| crystal | space group | theory | result |
|---|---|---|---|
| In5I6 (indium iodide) | #12 | r2SCAN+rVV10 | ρλ figure of merit along the worst transport axis 116 ×10⁻¹⁶ Ω m² |
| YNiSi3 (yttrium nickel silicide) | #65 | r2SCANh | formation enthalpy -0.73 eV per atom |